## KTaF6 [Fm-3m]
PBE0 results
magnetization M: 0.00 μ_B/atom

## ZnBa2F6 [Fm-3m]
hybrid DFT (HSE06) results
magnetization M: 0.00 μ_B/atom